At the PBEsol level, tetragonal HfZrNi2Si4 in P4mm, no. 99 (under 2 GPa) shows a density of states within about 0.2 eV of the Fermi level of 0.603 states/eV per atom.

At the HSE06 level, a (010) slab of monoclinic NaUP3O11 in P2_1/c, no. 14 (Na (out of NaO) termination above O (out of NaO), 2 O, O, O, P, PO, O, U, PO, 2 O, O, O, 2 O, PO, U, O, PO, P, O, O, 2 O, NaO, NaO and 2 O, from the bulk band edges) shows a surface electron affinity of 3.02 eV.

At the r2SCAN level, monoclinic Ba2In2Sn in C2/m, no. 12 shows a calculated band gap with spin-orbit coupling of 0.00 eV.

At the HSE06 level, monoclinic Ag3(PO4)2 in P2_1/c, no. 14 shows a calculated band gap of 1.54 eV.

According to PBEsol, orthorhombic Ti2Zn3Ga in Pmm2, no. 25 has a lowest optical phonon at the zone centre (negative if imaginary) of 88.96 cm⁻¹, an electron-phonon coupling constant λ of 0.467 and an electrons' mean free path at 300 K of 3.158 nm.

At the HSE06+BSE level, monoclinic GaTaO4 in C2/m, no. 12 shows a binding energy of the lowest direct exciton of 1.268 eV, an energy of the lowest bright exciton of 5.045 eV and a refractive index at 589 nm with excitons of 2.025.

At the vdW-DF3-opt2 level, zinc-blende SiGe in F-43m (+4.5% shear strain between [001] and [110]) shows an energy relative to the unstrained cell of 9.332 meV/atom and a shear stress of 3.093 GPa.

According to r2SCAN+rVV10 with HSE06 band edges, antisite Cd on the Al sublattice in defect chalcopyrite CdAl2Te4 (2c site (0, 0.5, 0.25)) (remark: further charges may be stable) has a zero phonon line (electron capture at charge 0) of 2.12 eV, a relaxation energy (electron capture at charge 0) of 0.26 eV, a mean phonon energy (electron capture at charge 0) of 18 meV, a lower bound on the Huang Rhys factor (electron capture at charge 0) of 14.4, a classical barrier to nonradiative capture (electron capture at charge 0) of 3.38 eV and an emission peak if radiative (electron capture at charge 0) of 1.86 eV.

At the LDA level, delafossite LaCuO2 shows a calculated smallest direct gap of 2.354 eV.

According to r2SCAN, monoclinic Mg2HfTa3N6 in C2/m, no. 12 has a formation energy of -1.39 eV per atom.

According to HSE06+D3, cubic RbCoF3 in Pm-3m, no. 221 has a calculated least direct gap of 5.10 eV.

At the r2SCAN level, orthorhombic Ac2TiN3H in Immm, no. 71 shows a field gradient Vzz (Ac) of 7.32 ×10²¹ V/m², a field gradient's asymmetry (Ac) of 0.74, a field gradient Vzz (Ti) of 12.9 ×10²¹ V/m², a field gradient's asymmetry (Ti) of 0.02, a quadrupole coupling size (Ti) of 76.7 MHz and a highest NQR line (Ti) of 16.4 MHz.